Computed values

Crystal & Space group & System & experiment & Method & Result \\
\hline
Ca2RhIn6 & P-3m1 & - & - & DFT (r2SCAN) & average QTAIM charge of Ca 1.37 e; average QTAIM charge of Rh -1.01 e; average QTAIM charge of In -0.29 e \\
Sc$_{2}$Ba$_{3}$O$_{5}$S & P4/mmm, #123 & - & - & DFT (r2SCAN) & bulk modulus B 88 GPa \\
rhodochrosite (MnCO3) & R-3c & - & density = 3.7 g/cm³ (hexagonal, 298 K) & DFT (r2SCAN) & theoretical density 3.73 g cm⁻³; signed distance to the hull of all other phases (positive above) -86 meV/atom; cohesive energy 5.60 eV/atom \\
YCu2O4 & I41/a & - & - & DFT (r2SCAN) & rms thermal displacement of Y atoms parallel to c at 298 K 0.060 Å; rms displacement of Y perpendicular to c at 298 K 0.066 Å; rms thermal displacement of Cu atoms parallel to c at 298 K 0.057 Å; rms displacement of Cu perpendicular to c at 298 K 0.069 Å; rms thermal displacement of O atoms parallel to c at 298 K 0.066 Å; rms displacement of O perpendicular to c at 298 K 0.078 Å \\
wurtzite GaN & P63mc & holes & - & HSE06 with spin–orbit coupling & S at carrier concentration 1e+18 cm⁻³ and T = 900 K 762 μV/K; S at carrier concentration 1e+19 cm⁻³ and T = 900 K 564 μV/K; S at carrier concentration 1e+20 cm⁻³ and T = 900 K 366 μV/K; S at carrier concentration 1e+21 cm⁻³ and T = 900 K 179 μV/K \\
palmierite-type Nb$_{2}$Ba$_{3}$O$_{8}$ & - & - & - & hybrid DFT (HSE06) & theoretical largest spacing between adjacent energy levels near the Fermi level 6.150 eV; theoretical ε(lowest unoccupied) − ε(highest occupied) 6.150 eV \\
FeMn$_{3}$ & P4/mmm, #123 & - & - & DFT (r2SCAN) & electronic DOS at the Fermi energy 0.44 per eV per atom \\
MgScGa6 & P4/mmm & - & - & DFT (r2SCAN) & formation energy from the elements -0.25 eV/atom \\